Computed values

When CoNb₂O₆ in C2/m is calculated with DFT-PBE (remark: other calculations of this phase find no net moment), the net magnetic moment is 3.00 μB/formula unit.
We ran DFT (r2SCAN) on Cu₅Fe₃Se₆Cl₂ in I4̄3m and found that its net magnetic moment is 0.00 μB/formula unit.
We ran r2SCAN+U on Lu₂NiO₅ in P2₁/c and found that its net magnetic moment is 0.00 μB/formula unit.
When AgCuZnBr₄ in Pc is calculated with DFT-PBEsol, the net magnetic moment is 0.00 μB/formula unit.
We ran PW91 on NaMnF4 in Cmmm (remark: another spin order may be lower) and found that its net magnetic moment is 4.00 μB/formula unit.
When W₂O₃(BO₃)₂ in Pba2 is calculated with DFT (r2SCAN), the net magnetic moment is 0.00 μB/formula unit.
We ran DFT-PBE on Ru₂Co₃Ni₃ in P4̄m2 (remark: another spin order may be lower) and found that its net magnetic moment is 9.18 μB/formula unit.
We ran r2SCAN+U+rVV10 on CoSeO₃·H₂O in P2₁/c and found that its net magnetic moment is 0.00 μB/formula unit.
We ran DFT-PBEsol on AgMn₂GaTe₄ in I4̄2m and found that its net magnetic moment is 0.00 μB/formula unit.
We ran HSEsol on HgCr₂Se₄ in Fd3̄m and found that its net magnetic moment is 6.00 μB/formula unit.
When CaCu₃Ge₄O₁₂ in Im3̄ is calculated with DFT-PBEsol, the net magnetic moment is 3.0 μB/formula unit.
We ran PBE+U on Gd₂Mn₃Fe₁₂Cu₂ in R3̄m (remark: another spin order may be lower) and found that its net magnetic moment is 3.72 μB/formula unit.
When Hf4Ru7As6 in Im-3m is calculated with DFT (r2SCAN), the net magnetic moment is 0.00 μB/formula unit.
When SrFe₂PbO₆ in P4/mmm is calculated with DFT (r2SCAN) (remark: another spin order may be lower), the net magnetic moment is 7.82 μB/formula unit.
We ran DFT (r2SCAN) on Cs₂BaZn₄Ga₄Sb₈O₃₂ in P1 and found that its net magnetic moment is 0.00 μB/formula unit.
We ran DFT (r2SCAN) on ScAl₁₄N₁₅ in Cmc2₁ and found that its net magnetic moment is 0.00 μB/formula unit.